1. a-Hf32.4Lu7.1O30.2N30.2: r²SCAN+rVV10 (remark: a learned potential made the glass) mass density 10.0 g/cm³
2. Be1 Ce2 S4 (No. 11): r²SCAN computed Eg^dir 0.34 eV
3. Ca1 Cu1 Mg30 O32 (No. 123): r²SCAN energy above hull (E_hull) 23 meV/atom, cohesion energy 5.21 eV/atom, ρ 3.69 g/cm³
4. Ba1 O8 Pb1 W2 (No. 119): GGA-PBEsol (remark: without LO-TO splitting) highest Γ-point phonon frequency 948 cm⁻¹
5. NbFe2Pt8 (C2/m): r²SCAN magnetization 0.57 T, spin polarization at EF -2 %
6. Ga3 Nb5 (No. 140): revTPSS computed bandgap energy 0.00 eV [expt.: band gap 0 eV (tetragonal, a metal, no gap)]
7. amorphous germanium-silicon-tellurium-sulfur (22 at.% Ge, 24 at.% Si, 6 at.% Te and 48 at.% S): r²SCAN with HSE06's shift (remark: a learned potential made the glass; this method failed a lab check: Tauc gap, between like materials) computed band gap energy by the Tauc method 1.452 eV
8. CdZnS2 (Pna21), N on S's site, site 4a at 0.07 0.61 0.64: r²SCAN with HSE06 band edges (remark: further charges may be stable) zero-phonon energy for electron capture at a centre of charge 0 1.96 eV, reorganisation energy λ for electron capture by a centre of charge 0 0.24 eV, average phonon energy ⟨ħω⟩ for electron trapping at a defect of charge 0 35 meV, lower limit of the Huang-Rhys parameter for electron capture at q = 0 6.9, classical barrier for nonradiative electron capture in the 0 charge state 3.12 eV, PL peak position for radiative electron capture by the 0 charge state 1.72 eV
9. Au1 Cu6 Pd1 (No. 187): r²SCAN electron occupation of the 4d subshell per palladium atom 9.5, EF-referenced center of mass of the occupied Pd 4d partial DOS -2.97 eV, electron occupation of the 3d subshell per copper atom 9.8, EF-referenced center of mass of the occupied Cu 3d partial DOS -2.65 eV, electron occupation of the 5d subshell per gold atom 9.7, EF-referenced center of mass of the occupied Au 5d partial DOS -5.24 eV
10. Ba1 Mg2 P2 (No. 164), missing Mg atom: HSE trap level Et − Ev (+4/+3) 0.35 eV, trap depth Ec − Et (+4/+3) 1.44 eV, trap level Et − Ev (-1/-2) 0.62 eV, trap depth Ec − Et (-1/-2) 1.17 eV
11. NaLiTcF6 (P-31c): r²SCAN principal component of the electric field gradient at the sodium site -0.17 ×10²¹ V/m², quadrupole asymmetry parameter for sodium 0.00, abs(CQ) for Na 0.428 MHz, highest-frequency Na NQR line 0.214 MHz, principal component of the electric field gradient at the lithium site -0.029 ×10²¹ V/m², quadrupole asymmetry parameter for lithium 0.00
12. O4 Pb1 Ti1 (No. 109): r²SCAN+SOC undoped Seebeck coefficient α at 900 K (scattering rate ∝ DOS) -806 μV K⁻¹
13. Bi1 I1 Te1 (No. 186): r²SCAN shifted to the HSE06 gap+SOC computed E_onset − Eg 0.01 eV, direct-transition absorption onset at α = 10 × 10⁴ cm⁻¹ 1.34 eV, direct-transition absorption coefficient α(589 nm) 24 per μm, ideal solar cell efficiency for a 0.5 μm thick absorber with direct absorption only 16.6 %
14. Mo4 Nb2 Ti5 (No. 2): r²SCAN real permittivity ε′ at 633 nm -4.5, imaginary part of the relative permittivity at 633 nm 25
15. Ni4 Pd3 W1 (No. 139): r²SCAN reflectance at 450 nm 67 %, reflectance at 550 nm 67 %, reflectance at 633 nm 65 %, reflectance at 650 nm 66 %
16. La6Ga2Ge (Immm): r²SCAN mean Bader charge on lanthanum atoms 0.85 e, mean Bader charge on gallium atoms -1.52 e, mean Bader charge on germanium atoms -2.03 e
17. Fe3 Ru1 Ti4 (No. 123): GGA-PBEsol average DOS within approximately ±0.4 eV of the Fermi level 0.498 states/eV per atom
18. C8H2Br4S2 (No. 15): r²SCAN+rVV10 mean Bader basin volume V_Bader of C 10.4 Å^3, mean Bader basin volume V_Bader of H 6.1 Å^3, mean Bader basin volume V_Bader of S 22.9 Å^3, mean Bader basin volume V_Bader of Br 33.9 Å^3
19. SmVO4 (I41/amd): r²SCAN clamped-ion dielectric permittivity ε(∞) 3.95, ionic part of the relative permittivity 6.74, refractive index (RI) 1.99, double refraction 0.199, sub-bandgap reflectance 0.109, electronic polarizability 9.96 Å³ per formula unit
20. Ce1 Rb3 Sc2 Te6 (No. 12): r²SCAN+rVV10 density-of-states mass of conduction electrons 1.4 m_0, effective density of states at the conduction band edge at 300 K 4.2e+19 cm^-3, energy of the next same-spin conduction band above the lowest conduction band 0.02 eV, spin splitting between the conduction band edges 0.04 eV, density-of-states mass md* for holes 19 m_0, VB effective density of states at 300 K 2e+21 cm^-3
21. K2Sm2IrO7 (R-3c): r²SCAN shifted to the HSE06 gap (remark: 4f levels left out) computed E_onset − Eg 0.11 eV, direct-transition absorption onset at α = 10 × 10⁴ cm⁻¹ 2.18 eV, direct-transition absorption coefficient α(589 nm) 4.9 per μm, ideal solar cell efficiency for a 0.5 μm thick absorber with direct absorption only 20.6 %
22. Ge3 Te4 (No. 166): r²SCAN+D4 4-phonon to total scattering rate ratio for heat-carrying modes (phonon BTE, r2SCAN, 300 K) 9.9 %, cutoff MFP giving half of the total lattice thermal conductivity at 300 K by the BTE with the r2SCAN meta-GGA 9.7 nm
23. tetragonal BaTiO3(100)/Ge(100) heterojunction: r²SCAN+rVV10 with HSE06 band edges valence band discontinuity ΔEv (positive if higher in the film) -3.08 eV, conduction band discontinuity ΔEc (positive if higher in the film) -0.470 eV [expt.: the interface of Ge with BaTiO3: conduction band offset 0.1 eV (in size, approximate; epitaxial a-axis film on Ge with half-monolayer Sr template)]
24. Ca5 H2 O6 (No. 164): r²SCAN+rVV10 electron occupation of the 2p subshell per oxygen atom 5.4, oxygen 2p band centre (filled states only, valence band top at zero) -1.25 eV, electron occupation of the 1s subshell per hydrogen atom 0.3, hydrogen 1s band centre (filled states only, valence band top at zero) -5.46 eV
25. CdZn2HgTe4 (I-4): PET-MAD-S 1.6 (machine-learned potential) E_f -0.49 eV/atom
26. Li4 O5 U1 (No. 87), (001)-plane biaxial strain: +2.25%: r²SCAN+rVV10+SOC computed lowest direct band-gap energy E_dir 2.027 eV
27. U(C2O4)2·2H2O (No. 15): r²SCAN+rVV10 mean Bader charge on uranium atoms 2.80 e, mean Bader charge on hydrogen atoms 0.64 e, mean Bader charge on carbon atoms 1.75 e, mean Bader charge on oxygen atoms -1.24 e
28. Cd1 I8 Li3 Na3 (No. 166): r²SCAN+rVV10 shortest Li–I bond length 3.01 angstrom, shortest Cd–I bond length 3.02 angstrom, shortest Na–I bond length 3.16 angstrom
29. Cl5 Cs2 Ge1 I1 (No. 107): r²SCAN+D3(BJ) (remark: without LO-TO splitting) highest Γ-point phonon frequency 299 cm⁻¹
30. Zr3NiC (Cmcm): r²SCAN ρλ along the worst axis 28.6 ×10⁻¹⁶ Ω m²
31. Ce1 Eu1 Ni2 Sn4 (No. 38): r²SCAN D(EF) with spin-orbit interaction 0.67 per eV per atom
32. In4SnSe8 (R3m): r²SCAN E_f -0.61 eV/atom